DFT results

Cd2MgHg3Zn2S8 in C2; PET-OMAD-S (machine-learned potential); volume of the unit cell 739.6 Å³; number of formula units Z 2
Na3AlF6 in P21/c; PET-OMATPES (a learned potential that was trained on r2SCAN), at its own relaxed structure and not DFT's; volume of the unit cell 227.8 Å³; number of formula units Z 2